Simulation summary

KGaC2O6 (R-3) | r2SCAN | cell volume V (hexagonal axes, Z = 3): 356.2 Å³ | volume per atom: 11.87 Å³
Ca2FeMoBi4 (P-4m2) | MACE-MPA-0 (machine-learned potential) | unit cell volume (8 atoms): 213.3 Å³ | volume per atom: 26.66 Å³
InSb | PBEsol | cell volume V (8 atoms): 277.4 Å³ | volume per atom: 34.67 Å³
VSn3O8 (Immm) | HSEsol | volume of the conventional unit cell: 268.7 Å³ | number of formula units Z: 2
Cu2CdGeS4 (Fmm2) | r2SCAN | conventional cell volume (Z = 4): 633.1 Å³
Pr4V7Sn2Ge4 (C2/m) | PBE | cell volume V (Z = 2): 717.4 Å³ | volume per atom: 21.10 Å³
WMoS2Se2 (P-6m2) | LDA | cell volume: 108.7 Å³ | number of atoms in the cell: 6
Mo2BC2 (Imm2) | optPBE-vdW | cell volume V: 94.79 Å³ | number of formula units Z: 2 | volume per atom: 9.479 Å³
ordered W0.625Mo0.375 (P2) | EAM (force field) | volume of the conventional unit cell: 126.6 Å³ | number of atoms in the cell: 8 | volume per atom: 15.83 Å³
GeBiSb3S7 (P3m1) | r2SCAN+rVV10 | conventional cell volume: 286.8 Å³ | number of atoms in the cell: 12
BaAg2SnTeS3 (P1) | r2SCAN+rVV10 | conventional cell volume: 214.2 Å³ | number of formula units Z: 1
Sn2Zn3O5 (Imm2) | SevenNet-l3i5 (machine-learned potential) | unit cell volume (Z = 2): 300.7 Å³ | volume per atom: 15.03 Å³